First-principles data

| formula | symmetry | case | theory | WF [eV] |
|---|---|---|---|---|
| Sc₄Sb₃Te | #65 | (201)-oriented surface | r2SCAN+rVV10 | 3.87 |